According to DFT-r2SCAN, rhombohedral WRuNiSi3 [R3m] has a volume of the conventional unit cell (hexagonal axes) of 263.9 Å³ and a number of formula units Z of 3.
At the DFT-r2SCAN level, Cs2SnI6 [Fm-3m] shows a volume of the conventional unit cell (Z = 4) of 1658 Å³.